{"compound": "matlockite-type BaIF", "space_group": "P4/nmm", "method": "TDDFT on the F centre (PBE0, in an embedded cluster)", "TDDFT ⟨E_abs⟩ of the F center [eV]": 2.28, "TD-DFT energy of the lowest component of the F-centre absorption band [eV]": 2.26, "TD-DFT splitting of the F-centre absorption band [eV]": 0.07}